At the DFT (PBE) level, TaSi [Cmmm, No. 65] shows a cell volume of 63.45 Å³, a number of formula units Z of 2 and a volume per atom of 15.86 Å³. At the PET-MAD-S 1.6 (machine-learned potential) level, LiBr (lithium bromide) [P4_2/mnm, No. 136] shows a conventional cell volume (8 atoms) of 207.2 Å³. According to r2SCAN meta-GGA, Ba11AlSb3As6 [Iba2, No. 45] has a cell volume (84 atoms) of 3090 Å³. At the r2SCAN meta-GGA level, Li3H2 [P-3m1, No. 164] shows a volume of the unit cell of 51.15 Å³ and a number of atoms in the cell of 5.